We ran r2SCAN on Zr2Zn2Ga (space group P4/mbm) and found that its distance to the convex hull is 101 meV atom⁻¹, its cohesive energy E_c is 3.85 eV atom⁻¹, its density of states at the Fermi level is 0.50 per eV per atom, its unenhanced Sommerfeld coefficient γ is 5.85 mJ/(mol K²) and its ρ_calc is 7.11 g cm⁻³.
When L10 PtPd is calculated with PBEsol+DMFT, the coefficient of the T-linear term in the electronic heat capacity is 8.152 mJ/(mol K²).
When Pu2Rh2In (space group P4/mbm) is calculated with r2SCAN, the cohesive energy E_c is 4.61 eV atom⁻¹, the density of states at the Fermi level is 1.26 per eV per atom, the unenhanced Sommerfeld coefficient γ is 14.85 mJ/(mol K²), the ρ_calc is 12.61 g cm⁻³ and the energy of formation including the spin-orbit interaction is -0.683 eV atom⁻¹.
When MgNi2Te3 (space group P6322) (+0.8% biaxial strain in the (0001) plane) is calculated with PBEsol+DMFT, the coefficient of the T-linear term in the electronic heat capacity is 12.228 mJ/(mol K²).
When ZrNi6Ga6 (space group Immm) is calculated with r2SCAN, the distance to the convex hull is 13 meV atom⁻¹, the cohesive energy E_c is 4.36 eV atom⁻¹, the density of states at the Fermi level is 0.54 per eV per atom, the unenhanced Sommerfeld coefficient γ is 16.6 mJ/(mol K²) and the ρ_calc is 8.44 g cm⁻³.
We ran r2SCAN+rVV10 on FrBr2 (space group I4/mmm) and found that its S_vib at 50 K is 50.7 J/(mol K), its S_vib at 100 K is 93.3 J/(mol K), its S_vib at 200 K is 142.2 J/(mol K), its S_vib at 298 K is 171.6 J/(mol K), its S_vib at 600 K is 223.5 J/(mol K) and its S_vib at 1000 K is 261.6 J/(mol K).
When Cr6Al2GaB6 (space group C2/m) is calculated with PBEsol+DMFT, the coefficient of the T-linear term in the electronic heat capacity is 22.86 mJ/(mol K²).
We ran PET-MAD, harmonic, at constant volume, on a structure that the potential relaxed and DFT didn't on YScZrO5 (space group P31m) and found that its constant-volume heat capacity C_V at 298 K (MLIP, harmonic approximation) is 154.4 J/(mol K).
When La3InO6 (space group Cmc2_1) is calculated with r2SCAN, the S_vib at 50 K is 21 J/(mol K), the S_vib at 100 K is 72 J/(mol K), the S_vib at 200 K is 172 J/(mol K), the S_vib at 298 K is 250 J/(mol K), the S_vib at 600 K is 409 J/(mol K) and the S_vib at 1000 K is 533 J/(mol K).
We ran r2SCAN on Cu3Ag (space group P4/nmm) and found that its distance to the convex hull is 57 meV atom⁻¹, its cohesive energy E_c is 3.58 eV atom⁻¹, its density of states at the Fermi level is 0.29 per eV per atom, its unenhanced Sommerfeld coefficient γ is 2.76 mJ/(mol K²) and its ρ_calc is 9.58 g cm⁻³.
When La6GeP2S3 (space group C2/m) is calculated with r2SCAN+rVV10, the distance to the convex hull is 11 meV atom⁻¹, the cohesive energy E_c is 5.86 eV atom⁻¹, the density of states at the Fermi level is 0.32 per eV per atom, the unenhanced Sommerfeld coefficient γ is 9.0 mJ/(mol K²) and the ρ_calc is 5.44 g cm⁻³.
When TaRuSb (space group F-43m) is calculated with r2SCAN, quasi-harmonic to first order, at constant pressure, with the electrons' part, if any, the heat capacity at constant pressure at 300 K (r2SCAN) is 71.1 J/(mol K).
We ran r2SCAN on spinel Cu2GeO4 (space group I4_1/amd) and found that its S_vib at 50 K is 8.4 J/(mol K), its S_vib at 100 K is 32.9 J/(mol K), its S_vib at 200 K is 88.2 J/(mol K), its S_vib at 298 K is 135.8 J/(mol K), its S_vib at 600 K is 239.4 J/(mol K) and its S_vib at 1000 K is 324.1 J/(mol K).
When Nb3Cu (space group Cmmm) is calculated with PBEsol+DMFT, the coefficient of the T-linear term in the electronic heat capacity is 8.508 mJ/(mol K²).
We ran r2SCAN on Co2PdGa3 (space group P4/mmm) and found that its distance to the convex hull is 41 meV atom⁻¹, its cohesive energy E_c is 3.98 eV atom⁻¹, its density of states at the Fermi level is 0.35 per eV per atom, its unenhanced Sommerfeld coefficient γ is 4.98 mJ/(mol K²) and its ρ_calc is 9.49 g cm⁻³.
We ran PET-OMAD-S (machine-learned potential) on RhAl3 (space group Cmcm) and found that its lowest optical phonon frequency at Γ (imaginary shown as negative) is 125.0 cm⁻¹, its average linear thermal expansion coefficient at 300 K is 12.16 ×10⁻⁶ K⁻¹, its average Grüneisen parameter at 300 K is 1.817, its C_p at 300 K is 91.32 J/(mol K) and its S at 298.15 K is 106.52 J/(mol K).
When V2MoO6 (space group P-31m) is calculated with PBEsol+DMFT, the coefficient of the T-linear term in the electronic heat capacity is 81.288 mJ/(mol K²).
We ran PET-OMAD-S (machine-learned potential) on SnO2 (tin(IV) oxide) (space group Fddd) and found that its average linear thermal expansion coefficient at 300 K is 3.622 ×10⁻⁶ K⁻¹, its average Grüneisen parameter at 300 K is 0.706, its C_p at 300 K is 57.15 J/(mol K) and its S at 298.15 K is 59.13 J/(mol K). As measured, SnO2 (P42/mnm) has a linear thermal expansion coefficient of 3.4 10⁻⁶/K (300 K, average over axes), a Grüneisen parameter of 0.88 and a standard entropy of 49 J/(mol K) (298 K). As measured, SnO2 (tetragonal, P42/mnm) has a heat capacity of 52.6 J/(mol K) (298 K).
When CaRh2O4 (space group Pnma) is calculated with r2SCAN, the S_vib at 50 K is 3.5 J/(mol K), the S_vib at 100 K is 21.0 J/(mol K), the S_vib at 200 K is 70.0 J/(mol K), the S_vib at 298 K is 116.9 J/(mol K), the S_vib at 600 K is 220.5 J/(mol K) and the S_vib at 1000 K is 305.2 J/(mol K).
We ran r2SCAN+rVV10 on MgMnSe2 (space group P-4m2) and found that its molar heat capacity at constant volume at 50 K is 31.6 J/(mol K), its molar heat capacity at constant volume at 100 K is 61.2 J/(mol K), its molar heat capacity at constant volume at 200 K is 86.0 J/(mol K), its molar heat capacity at constant volume at 298 K is 92.8 J/(mol K), its molar heat capacity at constant volume at 600 K is 98.0 J/(mol K) and its molar heat capacity at constant volume at 1000 K is 99.2 J/(mol K).
We ran PBEsol+DMFT on CoVSe3 (space group P2_1/m) and found that its coefficient of the T-linear term in the electronic heat capacity is 15.255 mJ/(mol K²).
We ran r2SCAN on LaTa2Fe9 (space group R-3m) and found that its distance to the convex hull is 84 meV atom⁻¹, its cohesive energy E_c is 5.11 eV atom⁻¹, its density of states at the Fermi level is 0.65 per eV per atom, its unenhanced Sommerfeld coefficient γ is 18.4 mJ/(mol K²), its ρ_calc is 9.72 g cm⁻³ and its energy of formation including the spin-orbit interaction is 0.038 eV atom⁻¹.
When TaVRu2 (space group P4/mmm) is calculated with r2SCAN, the distance to the convex hull is 62 meV atom⁻¹, the cohesive energy E_c is 6.64 eV atom⁻¹, the density of states at the Fermi level is 0.86 per eV per atom, the unenhanced Sommerfeld coefficient γ is 8.16 mJ/(mol K²), the ρ_calc is 12.39 g cm⁻³ and the energy of formation including the spin-orbit interaction is -0.335 eV atom⁻¹.
We ran r2SCAN+U on Ba3MgMo2O9 (space group C2) and found that its S_vib at 50 K is 22 J/(mol K), its S_vib at 100 K is 87 J/(mol K), its S_vib at 200 K is 222 J/(mol K), its S_vib at 298 K is 333 J/(mol K), its S_vib at 600 K is 566 J/(mol K) and its S_vib at 1000 K is 748 J/(mol K).